First-principles data

r2SCAN+rVV10 predicts that HgHfSe2 (R-3m) has an electron mass (in the ab plane) of 0.29 m_e and an electron mass (along c) of 0.52 m_e. r2SCAN predicts that the silver manganese scandium sulfide Ag₃MnSc₃S₈ (No. 166) has a bulk over shear modulus of 4.67, a longitudinal sound speed of 4.57 km/s, a transverse sound speed of 1.87 km/s, a mean sound speed of 2.11 km/s, a Debye temperature of 231 K and a minimum lattice thermal conductivity of 0.62 W/(m K). PBEsol+DMFT gives D019 SnFe₃ (No. 194) a largest lasting moment of a d shell in the paramagnet of 1.890 μB, a largest instantaneous moment of a d shell of 2.382 μB and a mass enhancement of the quasiparticles of 5.126. r2SCAN+rVV10 predicts that Ge₂SiI₆ (No. 148) has a shear modulus of 11 GPa and a Young's modulus of 28 GPa.